Task: estimate the r²SCAN+U+rVV10 shifted to the HSE06 gap result for PbInTiBr$_6$ in P1, no. 1.
Answer: refractive index at 589 nm (at 11° from a) 2.25, refractive index at 589 nm (nearly perpendicular to the ac plane) 2.37 and refractive index at 589 nm (at 12° from c) 2.45

Task: estimate the r²SCAN+rVV10 shifted to the HSE06 gap result for TlYSe$_2$ in P6$_3$/mmc, no. 194.
Answer: refractive index at 589 nm (across c) 2.90 and refractive index at 589 nm (along c) 3.03

Task: estimate the r²SCAN+rVV10 shifted to the HSE06 gap result for CrPHS in R3m, no. 160.
Answer: refractive index at 589 nm (across c) 4.24 and refractive index at 589 nm (along c) 3.18

Q: What does r²SCAN shifted to the HSE06 gap give for Na$_2$Ca$_3$NpO$_6$ in C2/m, no. 12?
A: The refractive index at 589 nm (along b) is 1.82, the refractive index at 589 nm (at 9° from a) is 1.83 and the refractive index at 589 nm (nearly perpendicular to the ab plane) is 1.87.

Task: estimate the r²SCAN+rVV10 shifted to the HSE06 gap result for K$_2$Au$_2$P$_2$Se$_6$ in C2/m, no. 12.
Answer: refractive index at 589 nm (at 4° from c) 2.75, refractive index at 589 nm (nearly perpendicular to the bc plane) 2.80 and refractive index at 589 nm (along b) 2.98

Q: What does r²SCAN+rVV10 shifted to the HSE06 gap give for Ag$_3$NbBr$_2$Cl$_6$ in C2/m, no. 12?
A: The refractive index at 589 nm (perpendicular to the bc plane) is 2.44, the refractive index at 589 nm (along b) is 2.39 and the refractive index at 589 nm (along c) is 2.60.

Task: estimate the r²SCAN+rVV10 shifted to the HSE06 gap result for Mo$_3$S$_7$Cl$_4$ in P2$_1$/c, no. 14.
Answer: refractive index at 589 nm (nearly perpendicular to the ab plane) 2.48, refractive index at 589 nm (along b) 2.72 and refractive index at 589 nm (at 8° from a) 2.78

Q: What does r²SCAN+rVV10 shifted to the HSE06 gap give for Cs$_4$BrClF$_2$ in P2/m, no. 10?
A: The refractive index at 589 nm (along b) is 1.62, the refractive index at 589 nm (along a) is 1.62 and the refractive index at 589 nm (perpendicular to the ab plane) is 1.64.

Q: What does r²SCAN shifted to the HSE06 gap give for CsK$_3$Zn$_2$Sn$_2$ in Pm, no. 6?
A: The refractive index at 589 nm (at 30° from a) is 3.14, the refractive index at 589 nm (along b) is 4.21 and the refractive index at 589 nm (at 48° from c) is 4.67.

Task: estimate the r²SCAN shifted to the HSE06 gap result for FrEuO$_2$ in P6$_3$/mmc, no. 194.
Answer: refractive index at 589 nm (across c) 2.05 and refractive index at 589 nm (along c) 1.92

Q: What does r²SCAN+rVV10 shifted to the HSE06 gap give for TiAt2Br in Amm2?
A: The refractive index at 589 nm (along a) is 3.44, the refractive index at 589 nm (along b) is 2.60 and the refractive index at 589 nm (along c) is 2.72.

Task: estimate the r²SCAN+rVV10 shifted to the HSE06 gap result for BaCeAg$_2$Br$_8$ in P$\bar{1}$, no. 2.
Answer: refractive index at 589 nm (at 57° from a) 1.56, refractive index at 589 nm (at 21° from b) 2.06 and refractive index at 589 nm (at 42° from a) 2.23

Q: What does r²SCAN shifted to the HSE06 gap give for BaSr$_2$Y$_6$O$_{12}$ in P$\bar{6}$, no. 174?
A: The refractive index at 589 nm (across c) is 1.95 and the refractive index at 589 nm (along c) is 1.96.

Task: estimate the r²SCAN+U+rVV10 shifted to the HSE06 gap result for As1 Br8 Co2 Cs1 in R-3.
Answer: refractive index at 589 nm (across c) 2.24 and refractive index at 589 nm (along c) 2.26

Q: What does r²SCAN+rVV10 shifted to the HSE06 gap give for Ruddlesden-Popper Ba$_4$Zr$_3$S$_{10}$ in I4/mmm, no. 139?
A: The refractive index at 589 nm (across c) is 3.17 and the refractive index at 589 nm (along c) is 3.23.

Q: What does r²SCAN+rVV10 shifted to the HSE06 gap give for C$_{16}$H$_{32}$CoN$_2$O$_{16}$P$_4$ in P$\bar{1}$, no. 2?
A: The refractive index at 589 nm (at 30° from b) is 1.48, the refractive index at 589 nm (along c) is 1.58 and the refractive index at 589 nm (at 46° from a) is 1.60.

Q: What does r²SCAN shifted to the HSE06 gap give for yttrium(III) fluoride in P6$_3$cm, no. 185?
A: The refractive index at 589 nm (across c) is 1.60 and the refractive index at 589 nm (along c) is 1.59.
In the lab, YF3 (Pnma) shows a refractive index of 1.46 (at 2500 nm).

Q: What does r²SCAN+rVV10 shifted to the HSE06 gap give for Tl3IrF7 in Cm?
A: The refractive index at 589 nm (at 10° from a) is 1.80, the refractive index at 589 nm (along b) is 1.89 and the refractive index at 589 nm (nearly perpendicular to the ab plane) is 2.34.

Q: What does r²SCAN shifted to the HSE06 gap give for Ba7Sr5W4N16 in P21?
A: The refractive index at 589 nm (along a) is 2.35, the refractive index at 589 nm (along c) is 2.39 and the refractive index at 589 nm (along b) is 2.39.

Q: What does r²SCAN shifted to the HSE06 gap give for barium sulphate in Pnma, no. 62?
A: The refractive index at 589 nm (along a) is 1.69, the refractive index at 589 nm (along b) is 1.67 and the refractive index at 589 nm (along c) is 1.67.
When it is measured, the refractive index is 1.64 (pigment) and the refractive index is 1.637 (barite, at 589 nm, mean index).

Task: estimate the r²SCAN shifted to the HSE06 gap result for PrAlH$_6$ in R$\bar{3}$m, no. 166.
Answer: refractive index at 589 nm (across c) 2.45 and refractive index at 589 nm (along c) 2.48

Q: What does r²SCAN+rVV10 shifted to the HSE06 gap give for CaGeSe2 in Pm?
A: The refractive index at 589 nm (at 25° from a) is 3.66, the refractive index at 589 nm (at 26° from c) is 3.70 and the refractive index at 589 nm (along b) is 4.07.

Q: What does r²SCAN shifted to the HSE06 gap give for TlNp(SO$_4$)$_2$ in C2/m, no. 12?
A: The refractive index at 589 nm (at 6° from a) is 1.67, the refractive index at 589 nm (along b) is 1.70 and the refractive index at 589 nm (nearly perpendicular to the ab plane) is 1.73.

Q: What does r²SCAN+rVV10 shifted to the HSE06 gap give for C$_{12}$H$_{21}$N$_2$NaS in P$\bar{1}$, no. 2?
A: The refractive index at 589 nm (at 31° from b) is 1.60, the refractive index at 589 nm (nearly perpendicular to the bc plane) is 1.75 and the refractive index at 589 nm (at 8° from c) is 1.91.